DFT results

Rb₂BaThSe₄ in P2/m, No. 10 by HSE06 hybrid DFT -> calculated least direct gap 2.71 eV, calculated band gap with spin-orbit coupling 2.63 eV, calculated least direct gap with spin-orbit coupling 2.63 eV
FePaV2O6 in P1 by HSE06 hybrid DFT -> calculated least direct gap 1.85 eV, calculated band gap with spin-orbit coupling 1.75 eV
SrNi₂(PO₄)₂·2H₂O in C2/m, No. 12 by HSE06 hybrid DFT -> calculated least direct gap 5.56 eV
SrU(BO₃)₂ in R-3, No. 148 by HSE06 hybrid DFT -> calculated least direct gap 3.47 eV